Calculated properties

According to r²SCAN, Al$_{10}$Ni$_2$Ca (Cmcm, no. 63) has a closest Ni–Al contact distance of 2.53 Å, a smallest aluminum–aluminum separation d$_{min}$ of 2.62 Å and a closest Ca–Al contact distance of 3.14 Å.
According to r²SCAN, Cr$_4$AlAgS$_8$ (F$\bar{4}$3m, no. 216) has a closest Al–S contact distance of 2.30 Å, a closest Cr–S contact distance of 2.35 Å and a closest Ag–S contact distance of 2.43 Å.
At the r²SCAN level, Zn$_5$PtNi$_4$ (P4/mmm, no. 123) shows a closest Ni–Zn contact distance of 2.47 Å and a closest Pt–Zn contact distance of 2.66 Å.
According to r2SCAN+rVV10, Bi$_2$O$_2$ICl (P4mm, no. 99) has a closest Bi–O contact distance of 2.32 Å, a closest Bi–Cl contact distance of 3.08 Å and a closest Bi–I contact distance of 3.35 Å.
According to r2SCAN+U, Fe$_2$Na$_3$O$_6$ (C2, no. 5) has a closest Fe–O contact distance of 1.84 Å and a closest Na–O contact distance of 2.22 Å.
At the r²SCAN level, K2PbUO6 (Fm-3m) shows a closest U–O contact distance of 2.07 Å, a closest Pb–O contact distance of 2.17 Å and a closest K–O contact distance of 3.00 Å.
According to r²SCAN, Y8Ga3Se4S (R-3m) has a closest Y–Ga contact distance of 2.86 Å, a closest Y–S contact distance of 2.86 Å and a closest Y–Se contact distance of 2.91 Å.
According to r²SCAN, CsBe$_2$HP$_2$O$_8$ (P$\bar{1}$, no. 2) has a closest H–O contact distance of 0.99 Å, a closest P–O contact distance of 1.50 Å, a closest Be–O contact distance of 1.57 Å and a closest Cs–O contact distance of 3.05 Å.
According to r2SCAN+rVV10, NpTl$_3$Se$_4$ (C2/c, no. 15) has a closest Tl–Se contact distance of 2.71 Å and a closest Np–Se contact distance of 2.82 Å.
According to r²SCAN, Ce3NdY2N6 (C2/m) has a closest Ce–N contact distance of 2.46 Å, a closest Y–N contact distance of 2.49 Å and a closest Nd–N contact distance of 2.56 Å.
At the r2SCAN+U level, UYLi$_2$F$_8$ (I$\bar{4}$, no. 82) shows a closest Li–F contact distance of 1.90 Å, a closest Y–F contact distance of 2.25 Å and a closest U–F contact distance of 2.40 Å.
At the r²SCAN level, AlAuSr$_2$ (P2$_1$/m, no. 11) shows a closest Au–Al contact distance of 2.55 Å and a closest Sr–Al contact distance of 3.32 Å.
At the r2SCAN+rVV10 level, InLiKCl$_3$ (P2$_1$/m, no. 11) shows a closest Li–Cl contact distance of 2.31 Å, a closest In–Cl contact distance of 2.76 Å and a closest K–Cl contact distance of 3.07 Å.
According to r²SCAN, IrRu$_2$Ni$_2$ (P2$_1$/m, no. 11) has a smallest nickel–nickel separation d$_{min}$ of 2.53 Å, a closest Ni–Ru contact distance of 2.54 Å and a closest Ru–Ir contact distance of 2.55 Å.
At the r²SCAN level, B2 RuAl (Pm-3m) shows a closest Ru–Al contact distance of 2.58 Å.
At the r2SCAN+rVV10 level, CON6 (Pnma) shows a smallest nitrogen–nitrogen separation d$_{min}$ of 1.12 Å and a closest C–O contact distance of 1.21 Å.